First-principles data

r²SCAN predicts that Ag3BS3 [R3c] has a unit cell volume (hexagonal axes) of 832.0 Å³ and a number of atoms in the cell of 42.
r²SCAN gives AgAu5Sc6 [Cmmm] a unit cell volume (24 atoms) of 467.3 Å³ and a volume per atom of 19.47 Å³.